r2SCAN meta-GGA gives L12 TaCo3 (Pm-3m) an incompressibility of 251 GPa. r2SCAN+rVV10 gives La6P5F (C2/m) an incompressibility of 72 GPa. r2SCAN meta-GGA predicts that Y3Ag2Si4 (C2/m) has an incompressibility of 96 GPa. PET-OMat-S (machine-learned potential) gives CoPtAgAl3 (I4/mmm) an incompressibility of 125 GPa. r2SCAN meta-GGA gives Al2Ge2O7 (C2/c) an incompressibility of 121 GPa. DFT (PBEsol) gives W2CoPtNi2 (P4mm) an incompressibility of 275 GPa. r2SCAN+rVV10 predicts that SbAsTe2Se (R3m) has an incompressibility of 33 GPa. r2SCAN+U gives BCAO (BaCo2(AsO4)2) (R-3) an incompressibility of 67 GPa. r2SCAN meta-GGA predicts that PdSn2 (Fm-3m) has an incompressibility of 90 GPa. r2SCAN meta-GGA predicts that SrP6N12H4 (Fmm2) has an incompressibility of 101 GPa. r2SCAN meta-GGA gives RuCuZn (P4/nmm) an incompressibility of 173 GPa. As measured, MnS2 (Pa-3) has a bulk modulus of 76 GPa (hauerite, powder, isothermal, static compression). r2SCAN meta-GGA gives hauerite (manganese disulfide) (Pa-3) an incompressibility of 66 GPa. r2SCAN meta-GGA gives Rh5ZnGa4 (P4/mmm) an incompressibility of 209 GPa. r2SCAN+U predicts that Cr3Sb(PO4)6 (P1) has an incompressibility of 66 GPa. PET-OMAD-S (machine-learned potential) gives SrCaMgAsSb (Cmc21) an incompressibility of 38 GPa. r2SCAN+rVV10 predicts that Ca3MgSe4 (Pm-3m) has an incompressibility of 56 GPa. MACE-MPA-0 (machine-learned potential) predicts that V2MoO6 (P-31m) has an incompressibility of 172 GPa. r2SCAN+rVV10 predicts that ZnBe2Se3 (Imm2) has an incompressibility of 76 GPa. r2SCAN meta-GGA predicts that NiAuSe4 (P2/m) has an incompressibility of 42 GPa. r2SCAN meta-GGA predicts that YbAuIn2 (Cmcm) has an incompressibility of 71 GPa. r2SCAN meta-GGA gives NiPt (I41/amd) an incompressibility of 233 GPa. DFT (PBEsol) predicts that LaZnInGa2 (Imm2) has an incompressibility of 73 GPa. SevenNet-l3i5 (machine-learned potential) gives Ti2TaMoCu2 (P21/m) (2 + 2 superlattice) an incompressibility of 151 GPa. PET-OMAD-S (machine-learned potential) predicts that TaNb6WC4 (P3m1) has an incompressibility of 205 GPa. rVV10 predicts that Hf3Se2Te4 (P-3m1) has an incompressibility of 31 GPa. r2SCAN+rVV10 gives ZrSI (Pmmn) an incompressibility of 32 GPa. PET-OMat-S (machine-learned potential) predicts that Rb2TlBr3 (Immm) (on the lattice of K2TlBr3) has an incompressibility of 20 GPa. r2SCAN meta-GGA gives NaGd(SO4)2 (P2_1/m) an incompressibility of 44 GPa. r2SCAN+U+rVV10 predicts that CuNbO3 (C2/m) has an incompressibility of 57 GPa. r2SCAN+rVV10 predicts that BaAu2SnSb (I-4m2) has an incompressibility of 70 GPa. r2SCAN meta-GGA gives Bi4CoS7 (C2/m) an incompressibility of 39 GPa. r2SCAN meta-GGA predicts that TaCuGaAl (Pmmm) has an incompressibility of 159 GPa.